Calculated properties

elemental silicon [Ia3̄, #206] (at 4 GPa) was studied in PET-OMAD-S (machine-learned potential) (remark: without LO-TO splitting), where its highest zone-center phonon frequency equals 492 cm⁻¹. When Si (diamond, Fd-3m) at ambient pressure is measured, the highest zone-centre phonon is 520.2 cm⁻¹ (single crystal, 298 K, Raman scattering).

In3AlN3As [Pmm2] was studied in PET-OMat-S (machine-learned potential) (remark: without LO-TO splitting), where its highest zone-center phonon frequency equals 538 cm⁻¹.